First-principles data

| Crystal | Symmetry | System | Theory | Result |
|---|---|---|---|---|
| La6RuGe2 | P-62m, #189 | - | r2SCAN | field gradient Vzz (Ru) 1.79 ×10²¹ V/m²; field gradient's asymmetry (Ru) 0.00; quadrupole coupling size (Ru) 19.9 MHz; highest NQR line (Ru) 5.97 MHz; field gradient Vzz (Ge) -0.65 ×10²¹ V/m²; field gradient's asymmetry (Ge) 0.00 |
| dibarium trisilicate | P21/c, #14 | N_{O} center, 4e site at (0.5, 0.65, 0.71), most favorable growth conditions for the defect | r²SCAN with HSE06 band edges | formation energy with Fermi level at valence band top (charge +1) 2.56 eV; formation energy with Fermi level at valence band top (charge 0) 2.61 eV; formation energy with Fermi level at valence band top (charge -1) 4.82 eV |